{"formula": "K2U7O22 (potassium uranium oxide)", "sg": "Pbam", "xc": "r2SCAN with spin–orbit coupling", "spin-orbit-induced spin splitting in the valence band [meV]": 0.00, "linear spin-splitting coefficient for holes [eV Å]": 0.00, "conduction-band spin splitting [meV]": 0.00, "conduction band spin splitting parameter α_c [eV Å]": 0.00}
{"formula": "intermetallic ScCoPtSn", "sg": "F-43m", "xc": "r2SCAN with spin–orbit coupling", "orbital moment of Sc for a-axis magnetisation [μB]": -0.009, "orbital moment of Co for a-axis magnetisation [μB]": 0.044, "orbital moment of Pt for a-axis magnetisation [μB]": 0.030}
{"formula": "ThN (thorium mononitride)", "sg": "Fm-3m", "case": "on the lattice of ScN", "xc": "HSE", "calculated E_gap [eV]": 0.0}
{"formula": "amorphous In36Sn34Si30 oxide", "xc": "r2SCAN+rVV10", "remark": "a learned potential made the glass", "minimum thermal conductivity κ_min at 300 K from the Cahill model [W/m·K]": 0.92, "high-temperature amorphous limit of thermal conductivity (Cahill–Pohl) [W/m·K]": 1.0, "longitudinal acoustic (LA) sound velocity v_LA [km s⁻¹]": 5.03, "shear wave velocity [km s⁻¹]": 2.64}
{"formula": "intermetallic CaIrGaSn", "sg": "Cmc2_1", "xc": "rev-vdW-DF2", "DOS near E_F (about ±0.2 eV) [states/eV per atom]": 0.474}
{"formula": "Rb5PaO5 (rubidium protactinium oxide)", "sg": "C2/c", "xc": "r²SCAN", "EFG V_zz (Pa) [×10²¹ V/m²]": 85.9, "Pa-site field-gradient asymmetry parameter": 0.07}
{"formula": "SrO-terminated strontium titanate (001)/aluminum(111) interface", "xc": "r2SCAN+rVV10", "remark": "this method failed its lab check", "work of separation (WoS) [J m⁻²]": 1.16, "W_adh (upper limit 2 × metal surface energy) [J m⁻²]": 1.16, "Young contact angle θ_Y [°]": 83}
{"formula": "Ba(SCN)Cl·H2O", "sg": "Pnma", "xc": "r2SCAN+rVV10", "average electron effective mass [m_e]": 2.30}
{"formula": "Sc6Ge2As3Te", "sg": "C2/m", "xc": "r²SCAN", "optical absorption per unit volume of a small spherical particle in water between 400 and 700 nm [μm²/μm³]": 13, "optical absorption per unit volume of a small spherical particle in water between 700 and 1350 nm [μm²/μm³]": 7.6}
{"formula": "intermetallic Ti4MnRu3", "sg": "P4/mmm", "xc": "r²SCAN", "site-projected magnetic moment of Mn [μB]": 2.58}
{"formula": "Ga2SeS2", "sg": "Cc", "xc": "r²SCAN", "Ga-projected mean phonon frequency [1/cm]": 178, "Se-projected mean phonon frequency [1/cm]": 158, "S-projected mean phonon frequency [1/cm]": 253}
{"formula": "SrIrGa4", "sg": "Pmma", "xc": "r²SCAN", "ρ × λ (worst axis) [×10⁻¹⁶ Ω m²]": 31.5}
{"formula": "Ge2Ga2Te5", "sg": "P-3m1", "case": "+1% biaxial strain in the (0001) plane, other dimensions held", "xc": "LDA", "DOS near E_F (about ±0.2 eV) [states/eV per atom]": 0.350}
{"formula": "WC-type molybdenum phosphide", "case": "Mo–P exchange defect, charge: 0", "xc": "r²SCAN", "E_f (close antisite pair) [eV]": 5.81}
{"formula": "Mg3MnTe4 (magnesium manganese telluride)", "sg": "Pmn2_1", "case": "at 300 K", "xc": "r2SCAN+rVV10", "median mean free path of heat carriers [nm]": 140, "median velocity of the phonons responsible for heat conduction [km s⁻¹]": 1.7, "median phonon scattering time for heat-carrying modes [ps]": 86}
{"formula": "HgZn3Se4", "sg": "P-4m2", "xc": "r²SCAN", "cell volume per atom [Å^3/atom]": 24}